| formula | space group | experiment | method | ΔEf [eV atom⁻¹] |
|---|---|---|---|---|
| Ta2WSi2 | P4/mbm | - | r2SCAN+SOC | -0.45 |
| CoRuAlGe | F-43m | - | r²SCAN | -0.34 |
| hexagonal HgInSe | P-6m2, #187 | - | PBEsol | -0.21 |
| rock-salt SrO | - | formation enthalpy -592 kJ/mol (NaCl type, 298 K) | r²SCAN | -2.98 |
| orthorhombic La2Co2Al | Immm, #71 | - | HSE06 | 0.01 |
| orthorhombic ScTi3Si2 | Fmm2, #42 | - | PET-OMat-S (machine-learned potential) | -0.61 |
| Y2Pt4CuGe3 | P-4m2 | - | r²SCAN | -0.90 |
| LiAgTcBr6 | P-31c | - | r2SCAN+rVV10 | -0.80 |